{"compound": "ruthenium monoboride (RuB)", "space_group": "P-6m2, hexagonal", "method": "PBEsol+DMFT", "Sommerfeld constant [mJ/(mol K²)]": 1.378}
{"compound": "Si3C", "space_group": "P-4m2, tetragonal", "method": "r2SCAN meta-GGA", "heat capacity C_p at 300 K [J/(mol K)]": 71.6, "specific heat (300 K) [kJ/(kg K)]": 0.743, "electronic specific heat C_el [J/(mol K)]": 0.4}
{"compound": "NaPu3S4", "space_group": "Cmmm, orthorhombic", "method": "r2SCAN meta-GGA", "convex hull distance ΔE_hull [meV/atom]": 3, "E_coh per atom [eV per atom]": 4.88, "DOS at the Fermi level [per eV per atom]": 0.60, "γ_band [mJ/(mol K²)]": 11.28, "D_calc [g/cm3]": 7.90, "ΔH_f (incl. SOC) [eV per atom]": -2.011}
{"compound": "Ca4AuGa", "space_group": "C2/c, monoclinic", "method": "r2SCAN meta-GGA", "convex hull distance ΔE_hull [meV/atom]": 55, "E_coh per atom [eV per atom]": 2.91, "DOS at the Fermi level [per eV per atom]": 0.70, "γ_band [mJ/(mol K²)]": 9.96, "D_calc [g/cm3]": 3.79, "ΔH_f (incl. SOC) [eV per atom]": -0.480}
{"compound": "PdIr3Se8", "space_group": "C2/m", "method": "r2SCAN+rVV10", "convex hull distance ΔE_hull [meV/atom]": 49, "E_coh per atom [eV per atom]": 4.41, "DOS at the Fermi level [per eV per atom]": 0.44, "γ_band [mJ/(mol K²)]": 12.5, "D_calc [g/cm3]": 9.15, "ΔH_f (incl. SOC) [eV per atom]": -0.347}
{"compound": "LaAg3Au", "space_group": "P21/m, monoclinic", "method": "r2SCAN meta-GGA", "convex hull distance ΔE_hull [meV/atom]": 16, "E_coh per atom [eV per atom]": 3.56, "DOS at the Fermi level [per eV per atom]": 0.55, "γ_band [mJ/(mol K²)]": 6.45, "D_calc [g/cm3]": 10.17, "ΔH_f (incl. SOC) [eV per atom]": -0.372}
{"compound": "AgNiI4", "space_group": "C2, monoclinic", "method": "PBEsol+DMFT", "Sommerfeld constant [mJ/(mol K²)]": 25.254}
{"compound": "Li4Y3MnSe8", "space_group": "R-3m, rhombohedral", "method": "r2SCAN meta-GGA", "convex hull distance ΔE_hull [meV/atom]": 36, "E_coh per atom [eV per atom]": 4.32, "DOS at the Fermi level [per eV per atom]": 0.16, "γ_band [mJ/(mol K²)]": 6.1, "D_calc [g/cm3]": 4.59}
{"compound": "AuCl6F2", "space_group": "P-1, triclinic", "method": "r2SCAN+rVV10", "convex hull distance ΔE_hull [meV/atom]": 44, "E_coh per atom [eV per atom]": 1.99, "DOS at the Fermi level [per eV per atom]": 0.50, "γ_band [mJ/(mol K²)]": 10.71, "D_calc [g/cm3]": 3.72, "ΔH_f (incl. SOC) [eV per atom]": -0.503}
{"compound": "Ti2Cu3Ga", "space_group": "P2/m, monoclinic", "method": "PBEsol+DMFT", "Sommerfeld constant [mJ/(mol K²)]": 26.502}
{"compound": "Fe2Ni3Pt3", "space_group": "Pmmm, orthorhombic", "method": "r2SCAN meta-GGA", "convex hull distance ΔE_hull [meV/atom]": 8, "E_coh per atom [eV per atom]": 5.31, "DOS at the Fermi level [per eV per atom]": 0.56, "γ_band [mJ/(mol K²)]": 10.48, "D_calc [g/cm3]": 14.04, "ΔH_f (incl. SOC) [eV per atom]": -0.257}
{"compound": "discandium carbide (Sc2C)", "space_group": "R-3m, rhombohedral", "method": "PET-OMAD-S (machine-learned potential)", "lowest q = 0 optical phonon frequency ν_opt (minus sign if imaginary) [cm⁻¹]": 205.4, "mean coefficient of linear thermal expansion at T = 300 K [ppm/K]": 9.266, "Gruneisen gamma at 300 K": 0.911, "constant-pressure heat capacity at 300 K [J/(mol K)]": 63.09, "entropy at 298.15 K [J/(mol K)]": 63.90}